Simulation summary

Formula  Symmetry  Method  Result
TaIrRhAl  R3m  HSE  volume of the unit cell (hexagonal axes) 179.2 Å³; number of formula units Z 3; volume per atom 14.93 Å³
Hf2MoTl  Cmmm  HSE03  volume of the unit cell 162.5 Å³; number of formula units Z 2; volume per atom 20.31 Å³
TaNbC2  P4/mmm  GGA-PBE  volume of the unit cell 45.33 Å³; number of formula units Z 1
TiS2  P6_3/mmc  DFT-LDA  volume of the unit cell (6 atoms) 106.6 Å³; volume per atom 17.77 Å³
BaIn2O2S2  P-6m2  r²SCAN  volume of the unit cell 178.2 Å³; number of formula units Z 1
Cu2Sn  P63/mmc  GGA-PBEsol  volume of the unit cell 92.39 Å³; number of formula units Z 2
Mo3Ni  Pm-3m  GGA-PBEsol  volume of the unit cell (Z = 1) 56.16 Å³; volume per atom 14.04 Å³
CuAgSb2Se4  Pmn2_1  r²SCAN  volume of the unit cell 409.5 Å³; number of atoms in the cell 16